Simulation summary

Q: What does DFT (r2SCAN) give for LaAsO3 (R3m) (at the lattice parameters of LuAsO3)?
A: The C11 is 154.8 GPa, the C12 is 276.3 GPa, the C13 is 120.7 GPa, the C33 is 7.37 GPa and the C44 is -14.16 GPa.

Q: What does r2SCAN shifted to the HSE06 gap give for SrLaMgNbO6 (I-4)?
A: The RI (long-wavelength limit) is 2.06, the optical permittivity ε_opt is 4.25, the n(589 nm) is 2.11, the static electronic birefringence is 0.042, the birefringence at a wavelength of 589 nm is 0.045 and the Abbe coefficient is 33.